Formula & Space group & Functional & Result \\
\hline
Ag2 Cr2 S6 Ti1 & P-31m & r2SCAN meta-GGA & minimum chromium–sulfur bond distance d_min 2.43 angstrom; minimum titanium–sulfur bond distance d_min 2.43 angstrom; minimum silver–sulfur bond distance d_min 2.73 angstrom \\
Bi2NiPdO6 & P21/c & r2SCAN+U & minimum palladium–oxygen bond distance d_min 2.01 angstrom; minimum nickel–oxygen bond distance d_min 2.06 angstrom; minimum bismuth–oxygen bond distance d_min 2.31 angstrom \\
Ba2 S1 Sb2 Sr2 & I4/mmm & r2SCAN+rVV10 & minimum strontium–sulfur bond distance d_min 2.74 angstrom; minimum barium–sulfur bond distance d_min 3.18 angstrom; minimum barium–antimony bond distance d_min 3.50 angstrom \\
As1 Cs1 Zn1 & P-6m2 & r2SCAN+rVV10 & minimum zinc–arsenic bond distance d_min 2.44 angstrom; minimum cesium–zinc bond distance d_min 3.80 angstrom \\
P1 S1 U2 & R-3m & r2SCAN meta-GGA & minimum uranium–phosphorus bond distance d_min 2.82 angstrom; minimum uranium–sulfur bond distance d_min 2.83 angstrom \\
LaIrO5 & P-1 & r2SCAN meta-GGA & minimum iridium–oxygen bond distance d_min 1.81 angstrom; minimum lanthanum–oxygen bond distance d_min 2.41 angstrom \\
B1 K3 Se3 & C2/c & r2SCAN+rVV10 & minimum boron–selenium bond distance d_min 1.98 angstrom; minimum potassium–selenium bond distance d_min 3.19 angstrom \\
Bi1 Ca3 Sb1 & Pmmn & r2SCAN+rVV10 & minimum calcium–bismuth bond distance d_min 3.09 angstrom; minimum calcium–antimony bond distance d_min 3.10 angstrom \\